DFT results

| Crystal | Space group | Method | Orbital-resolved DOS at EF for Y 4d (eV⁻¹ per Y atom) | Orbital-resolved DOS at EF for Ni 3d (eV⁻¹ per Ni atom) | Orbital-resolved DOS at EF for Ga 4s (eV⁻¹ per Ga atom) | Orbital-resolved DOS at EF for Ga 4p (eV⁻¹ per Ga atom) | Orbital-resolved DOS at EF for Si 3p (eV⁻¹ per Si atom) |
|---|---|---|---|---|---|---|---|
| Y2Ni3GaSi4 | P-4m2 | r²SCAN | 0.41 | 0.30 | 0.028 | 0.12 | 0.20 |